Simulation summary

| formula | space group | system | functional | remark | result |
|---|---|---|---|---|---|
| LaNb2Ru2 | I4/mmm | - | r²SCAN | - | unscreened plasma energy of free electrons 3.86 eV; least unscreened plasma energy over polarisations 3.25 eV; lowest plasmon 13.07 eV; sunlight absorbed by an opaque piece 44 %; daylight through a 10 nm film 20 %; width of hyperbolic range 0.00 eV |
| AcBN2 | P-1 | - | r²SCAN | - | nearest neighbours (B–N) 1.44 Å; nearest neighbours (Ac–N) 2.52 Å |
| Ca6MnSc(BO3)6 | P-1 | - | r²SCAN+U | the magnetic order is undecided | magnetic moment 0.12 μB/atom |
| AlIrBr6 | C2 | 300 K | r²SCAN+rVV10 | - | frequency below which heat is carried in 100 nm grains (50%) 44 cm-1; frequency below which heat is carried in 100 nm grains (90%) 105 cm-1 |
| β-Ga2Se3 | - | - | r²SCAN | - | electron effective mass 0.20 m_e |
| Ba2CuZn3Ge4 | P-4m2 | - | r²SCAN | - | mean interband ε2 from 800 to 2500 nm 27 |
| Pb6CdTeO10 | C222_1 | (0 0 1) slab, terminated by Pb over half a layer of O and O, from the bulk band edges | HSE06 | - | surface electron affinity 2.75 eV |
| InIrSe3 | C2/m | 600 K | r²SCAN | - | lattice thermal conductivity within one 100 nm grain (a) 3.0 W/(m K); lattice thermal conductivity within one 100 nm grain (b) 2.6 W/(m K); lattice thermal conductivity within one 100 nm grain (c) 1.4 W/(m K) |
| BaAg2SnSeS3 | P1 | - | r²SCAN | signs depend on the cell's orientation | second-harmonic coefficient (d31) -1.86 pm/V; second-harmonic coefficient (d14) -1.83 pm/V; second-harmonic coefficient (d16) -0.63 pm/V; second-harmonic coefficient (d33) 0.49 pm/V |
| Ca4S3Cl2 | C2/m | - | r²SCAN+rVV10 | - | energy above hull 54 meV/atom; cohesive energy 4.84 eV/atom; density 2.38 g/cm³ |
| Li3PuAs2 | P-3m1 | - | r²SCAN | - | magnetic moment 0.83 μB/atom |
| hexagonal AlN(11-20) grown on tetragonal CaMoO4(001) | - | - | r²SCAN+rVV10 with HSE06 band edges | - | valence offset (film less substrate) 1.73 eV; conduction offset (film less substrate) 2.56 eV |
| sulvanite-type Cu3TaSe4 | - | - | HSE06 with spin-orbit coupling where it matters, averaged at 300 K, over all directions | - | mean hole mass in HSE06 0.73 mₑ |
| CsFe2S3 | Cmcm | - | r²SCAN+rVV10 | - | distance to the next valence band of its spin 0.00 eV |
| Eu2YbWO6 | C2/m | - | r²SCAN+U | - | magnetisation 1.19 T; spin polarisation at Fermi level 100 % |
| Rb2PdRh2S4 | Fmmm | - | r²SCAN | - | electrons per atom (filled shells, S 3p) 4.6; band centre from the valence band top (filled shells, S 3p) -3.66 eV |
| K2Y4Cu4Se9 | C2/m | at 300 K | r²SCAN | - | cubic forces at classical thermal displacements percent of harmonic 22; four phonon percent of heat carrying phonons scattering 12; tunnelling percent of conductivity 18 |
| BiScO3–PbHfO3 heterointerface (substrate: PbHfO3(001)) | - | - | a dielectric-dependent hybrid + spin-orbit coupling | - | hole barrier from the first layer into the second -0.185 eV; calculated first layer's gap 3.428 eV; calculated second layer's gap 3.484 eV |
| PdZn5 | Cmmm | (0 1 0) slab, d_slab = 5.8 Å | PBEsol | - | surface energy 1.29 J/m2 |
| C2H7GdO8S | P-1 | - | r²SCAN+rVV10 | - | electrons per atom (filled shells, Gd 5d) 1.1; band centre from the valence band top (filled shells, Gd 5d) -3.78 eV; electrons per atom (filled shells, Gd 4f) 7.0; band centre from the valence band top (filled shells, Gd 4f) -2.31 eV; electrons per atom (filled shells, H 1s) 0.5; band centre from the valence band top (filled shells, H 1s) -5.12 eV |
| Ti4CuZnC2 | P-6m2 | - | r²SCAN | - | nearest neighbours (Ti–C) 2.09 Å; nearest neighbours (Ti–Cu) 2.72 Å; nearest neighbours (Ti–Zn) 2.85 Å |
| ordered Hf0.5Zr0.5O2 | Pc | Sc-F pair (Sc_Hf–F_O), modeled as an ordered alloy | HSE06 | shallow levels aren't counted | highest stable charge 1 e; lowest stable charge -2 e |
| NaY2Rh2O7 | Cmc2_1 | - | r²SCAN+rVV10 | - | volume 11.9 Å³/atom |
| TiNi14Sn | P4/mmm | - | r²SCAN | - | field gradient Vzz (Ti) -1.98 ×10²¹ V/m²; field gradient's asymmetry (Ti) 0.00; quadrupole coupling size (Ti) 11.8 MHz; highest NQR line (Ti) 2.54 MHz; field gradient Vzz (Sn) 2.51 ×10²¹ V/m²; field gradient's asymmetry (Sn) 0.00 |
| AlScO3 | P21/m | - | PBEsol | - | static dielectric constant 16.5 |
| PdGaCrO6 | P42nm | - | r²SCAN | may be too low, without LO-TO splitting | highest phonon frequency 753 cm-1 |
| tetragonal NbP(001) on a tetragonal AlGaAs2(100) [zincblende (110)] substrate | - | - | r²SCAN+rVV10 | - | shortest distance across 2.59 Å |
| Y2AlSe | Cmcm | - | r²SCAN | - | states at the Fermi level per eV per atom of its element (Y 4d) 0.62; states at the Fermi level per eV per atom of its element (Al 3p) 0.30; states at the Fermi level per eV per atom of its element (Se 4p) 0.049 |
| Mo2RuCu | P4mm | Mn incorporated on the Mo sublattice (Mn_Mo) (next to 2 Cu, 8 Mo and 4 Ru), 1/16 substitution | PBEsol | - | substitution energy 0.40 eV |
| KCuPaSe3 | Cmcm | - | r²SCAN+rVV10 | - | sizes of spin moments (with spin-orbit coupling, Pa) 0.89 μB |
| Ni4Cu5 | I4/mmm | - | r²SCAN | - | magnetisation 0.20 T; spin polarisation at Fermi level -60 % |
| Au2SnF8 | P-1 | n-type carriers | r²SCAN + spin-orbit coupling | - | highest power factor over relaxation time (300 K) 18 ×10¹⁰ W/(m K² s); highest power factor over relaxation time (600 K) 17 ×10¹⁰ W/(m K² s); highest power factor over relaxation time (900 K) 14 ×10¹⁰ W/(m K² s) |